First-principles data

* rhombohedral MgNiO3 (R-3, rhombohedral): r2SCAN+U slope of ω(P) for the highest-energy phonon 4.2 cm-1/GPa, mode Grüneisen parameter γ(ω_max) 1.14, lowest mode Grüneisen constant from 50 cm-1 upwards 0.64, B 186 GPa
* Li2NiO2 (P-3m1), double counting: following, bands: r2scan, kelvin: 600: r2SCAN+DMFT at 600 K with no U on the anions magnetic-ion contribution to the states at the poorer edge of the DMFT gap (0 if there is no gap or a wide band sets it) 0.00 %
* hexagonal La2B3Br (P-6m2, hexagonal): r²SCAN Fermi-level DOS projected onto La 5d orbitals (per eV per La atom) 0.89, Fermi-level DOS projected onto La 4f orbitals (per eV per La atom) 0.15, Fermi-level DOS projected onto B 2p orbitals (per eV per B atom) 0.099, Fermi-level DOS projected onto Br 4p orbitals (per eV per Br atom) 0.022
* CaThV2O8 (I-4m2): r²SCAN average Bader volume of Ca 11.6 Å^3, average Bader volume of Th 17.0 Å^3, average Bader volume of V 7.5 Å^3, average Bader volume of O 15.8 Å^3